DFT results

Crystal & Space group & Functional & Result \\
\hline
MnCr2TeO8 & Cmmm & r²SCAN+U & 5p orbital population per Te atom (occupied states) 1.2; VBM-referenced center of mass of the occupied Te 5p partial DOS -7.22 eV; 2p orbital population per O atom (occupied states) 5.0; VBM-referenced center of mass of the occupied O 2p partial DOS -4.13 eV \\
Br6 K2 La1 Tl1 & R3, no. 146 & r²SCAN+rVV10 & 3p orbital population per K atom (occupied states) 6.0; VBM-referenced center of mass of the occupied K 3p partial DOS -12.17 eV; 6s orbital population per Tl atom (occupied states) 2.0; VBM-referenced center of mass of the occupied Tl 6s partial DOS -3.18 eV; 6p orbital population per Tl atom (occupied states) 0.8; 5d orbital population per La atom (occupied states) 1.6 \\
Al1 Na3 Te3 & P2$_{1}$/c, no. 14 & r²SCAN+rVV10 & 3p orbital population per Al atom (occupied states) 2.0; 5s orbital population per Te atom (occupied states) 1.7; VBM-referenced center of mass of the occupied Te 5s partial DOS -10.06 eV; 5p orbital population per Te atom (occupied states) 4.9; VBM-referenced center of mass of the occupied Te 5p partial DOS -1.36 eV \\
Al1 Ge2 In2 Rh1 Sc3 & Amm2, no. 38 & DFT-r2SCAN & 4p orbital population per Ge atom (occupied states) 3.2; centroid of the occupied Ge 4p PDOS (E$_{F}$ = 0) -3.41 eV \\
Cu1 La2 Se1 & Cmcm, no. 63 & r²SCAN+rVV10 & 5d orbital population per La atom (occupied states) 2.2; centroid of the occupied La 5d PDOS (E$_{F}$ = 0) -2.26 eV; 4f orbital population per La atom (occupied states) 0.2; centroid of the occupied La 4f PDOS (E$_{F}$ = 0) -2.09 eV; 3d orbital population per Cu atom (occupied states) 9.7; centroid of the occupied Cu 3d PDOS (E$_{F}$ = 0) -3.17 eV \\
Co2 Ge7 Sr3 & Cmmm, no. 65 & DFT-r2SCAN & 3d orbital population per Co atom (occupied states) 8.0; centroid of the occupied Co 3d PDOS (E$_{F}$ = 0) -1.85 eV; 4s orbital population per Ge atom (occupied states) 1.6; centroid of the occupied Ge 4s PDOS (E$_{F}$ = 0) -8.32 eV; 4p orbital population per Ge atom (occupied states) 2.9; centroid of the occupied Ge 4p PDOS (E$_{F}$ = 0) -2.60 eV \\
Ba(ClO4)2 & Fddd & DFT-r2SCAN & 5p orbital population per Ba atom (occupied states) 6.0; VBM-referenced center of mass of the occupied Ba 5p partial DOS -10.27 eV; 3p orbital population per Cl atom (occupied states) 1.4; VBM-referenced center of mass of the occupied Cl 3p partial DOS -7.26 eV; 2p orbital population per O atom (occupied states) 4.7; VBM-referenced center of mass of the occupied O 2p partial DOS -2.77 eV \\
Y4PdPSe2 & P2/m & DFT-r2SCAN & 4d orbital population per Y atom (occupied states) 2.0; centroid of the occupied Y 4d PDOS (E$_{F}$ = 0) -3.00 eV; 4d orbital population per Pd atom (occupied states) 9.3; centroid of the occupied Pd 4d PDOS (E$_{F}$ = 0) -3.58 eV; 3p orbital population per P atom (occupied states) 4.0; centroid of the occupied P 3p PDOS (E$_{F}$ = 0) -3.14 eV \\
HfZrFeNi & F-43m & DFT-r2SCAN & 3d orbital population per Ni atom (occupied states) 8.7; centroid of the occupied Ni 3d PDOS (E$_{F}$ = 0) -2.68 eV \\
K3 Sb1 Sc2 Te6 & C2/m, no. 12 & r²SCAN+rVV10 & 3p orbital population per K atom (occupied states) 6.0; VBM-referenced center of mass of the occupied K 3p partial DOS -14.03 eV; 3d orbital population per Sc atom (occupied states) 1.6; VBM-referenced center of mass of the occupied Sc 3d partial DOS -1.85 eV; 5s orbital population per Sb atom (occupied states) 1.9; VBM-referenced center of mass of the occupied Sb 5s partial DOS -8.36 eV \\
Cu1 Ga1 Pt1 & P3m1, no. 156 & DFT-r2SCAN & 5d orbital population per Pt atom (occupied states) 9.0; centroid of the occupied Pt 5d PDOS (E$_{F}$ = 0) -3.85 eV; 3d orbital population per Cu atom (occupied states) 9.7; centroid of the occupied Cu 3d PDOS (E$_{F}$ = 0) -3.14 eV; 4s orbital population per Ga atom (occupied states) 1.2; centroid of the occupied Ga 4s PDOS (E$_{F}$ = 0) -7.50 eV \\
Ba4 Nb2 O9 & P$\bar{3}$m1, no. 164 & DFT-r2SCAN & 5p orbital population per Ba atom (occupied states) 5.9; VBM-referenced center of mass of the occupied Ba 5p partial DOS -10.73 eV; 4d orbital population per Nb atom (occupied states) 2.6; VBM-referenced center of mass of the occupied Nb 4d partial DOS -3.12 eV; 2p orbital population per O atom (occupied states) 5.1; VBM-referenced center of mass of the occupied O 2p partial DOS -1.71 eV \\
Ba1 In6 Ir1 & P4/mmm, no. 123 & DFT-r2SCAN & 5p orbital population per In atom (occupied states) 2.1; centroid of the occupied In 5p PDOS (E$_{F}$ = 0) -3.03 eV \\
Ag2 In1 Zn1 & P4/mmm, no. 123 & DFT-r2SCAN & 4d orbital population per Ag atom (occupied states) 9.8; centroid of the occupied Ag 4d PDOS (E$_{F}$ = 0) -5.54 eV; 3d orbital population per Zn atom (occupied states) 10; centroid of the occupied Zn 3d PDOS (E$_{F}$ = 0) -8.03 eV; 5s orbital population per In atom (occupied states) 1.3; centroid of the occupied In 5s PDOS (E$_{F}$ = 0) -5.79 eV \\
PaPu4O10 & I4/m & r²SCAN+U & 5f orbital population per Pu atom (occupied states) 4.8; centroid of the occupied Pu 5f PDOS (E$_{F}$ = 0) -2.54 eV; 2p orbital population per O atom (occupied states) 4.7; centroid of the occupied O 2p PDOS (E$_{F}$ = 0) -4.43 eV \\
Sr3CaY3Te8 & R-3m & r²SCAN+rVV10 & 4d orbital population per Y atom (occupied states) 1.9; 5s orbital population per Te atom (occupied states) 1.8; centroid of the occupied Te 5s PDOS (E$_{F}$ = 0) -11.83 eV; 5p orbital population per Te atom (occupied states) 5.0; centroid of the occupied Te 5p PDOS (E$_{F}$ = 0) -3.45 eV \\
Dy4 O7 S3 Si2 & I4$_{1}$/amd, no. 141 & DFT-r2SCAN & 5d orbital population per Dy atom (occupied states) 1.4; VBM-referenced center of mass of the occupied Dy 5d partial DOS -4.02 eV; 3p orbital population per Si atom (occupied states) 0.9; VBM-referenced center of mass of the occupied Si 3p partial DOS -6.36 eV; 2p orbital population per O atom (occupied states) 5.0; VBM-referenced center of mass of the occupied O 2p partial DOS -4.73 eV \\
Al2 Cu2 Zr1 & I4/mmm, no. 139 & DFT-r2SCAN & 4d orbital population per Zr atom (occupied states) 3.0; centroid of the occupied Zr 4d PDOS (E$_{F}$ = 0) -1.85 eV; 3d orbital population per Cu atom (occupied states) 9.7; centroid of the occupied Cu 3d PDOS (E$_{F}$ = 0) -3.69 eV; 3p orbital population per Al atom (occupied states) 2.6; centroid of the occupied Al 3p PDOS (E$_{F}$ = 0) -3.42 eV \\
Fe2TiSi & Fm-3m & DFT-r2SCAN & 3d orbital population per Fe atom (occupied states) 7.1; VBM-referenced center of mass of the occupied Fe 3d partial DOS -1.82 eV; 3d orbital population per Ti atom (occupied states) 3.0; VBM-referenced center of mass of the occupied Ti 3d partial DOS -2.60 eV; 3p orbital population per Si atom (occupied states) 3.1; VBM-referenced center of mass of the occupied Si 3p partial DOS -4.41 eV \\
Ca4 Ga1 Rh1 & C2/c, no. 15 & DFT-r2SCAN & 4d orbital population per Rh atom (occupied states) 9.0; centroid of the occupied Rh 4d PDOS (E$_{F}$ = 0) -1.97 eV; 4s orbital population per Ga atom (occupied states) 1.7; centroid of the occupied Ga 4s PDOS (E$_{F}$ = 0) -5.80 eV; 4p orbital population per Ga atom (occupied states) 3.5; centroid of the occupied Ga 4p PDOS (E$_{F}$ = 0) -1.10 eV \\
HgFe2Cl8 & C2/m & r²SCAN+U+rVV10 & 5d orbital population per Hg atom (occupied states) 10; VBM-referenced center of mass of the occupied Hg 5d partial DOS -5.19 eV; 3d orbital population per Fe atom (occupied states) 5.8; VBM-referenced center of mass of the occupied Fe 3d partial DOS -5.31 eV; 3p orbital population per Cl atom (occupied states) 5.5; VBM-referenced center of mass of the occupied Cl 3p partial DOS -1.58 eV \\
Sn1 Ta3 & Pm$\bar{3}$n, no. 223 & DFT-r2SCAN & 5d orbital population per Ta atom (occupied states) 4.1; centroid of the occupied Ta 5d PDOS (E$_{F}$ = 0) -1.89 eV; 5s orbital population per Sn atom (occupied states) 1.2; centroid of the occupied Sn 5s PDOS (E$_{F}$ = 0) -8.60 eV; 5p orbital population per Sn atom (occupied states) 3.0; centroid of the occupied Sn 5p PDOS (E$_{F}$ = 0) -3.58 eV \\
Ag2 Ba1 F8 & I$\bar{4}$, no. 82 & DFT-r2SCAN & 4d orbital population per Ag atom (occupied states) 8.9; VBM-referenced center of mass of the occupied Ag 4d partial DOS -2.76 eV; 5p orbital population per Ba atom (occupied states) 6.0; VBM-referenced center of mass of the occupied Ba 5p partial DOS -8.62 eV; 2p orbital population per F atom (occupied states) 5.6; VBM-referenced center of mass of the occupied F 2p partial DOS -1.75 eV \\
Cu2HgI2Cl2 & P2 & r²SCAN+rVV10 & 3d orbital population per Cu atom (occupied states) 9.8; VBM-referenced center of mass of the occupied Cu 3d partial DOS -1.15 eV; 5d orbital population per Hg atom (occupied states) 10; VBM-referenced center of mass of the occupied Hg 5d partial DOS -7.30 eV; 5p orbital population per I atom (occupied states) 5.4; VBM-referenced center of mass of the occupied I 5p partial DOS -3.31 eV \\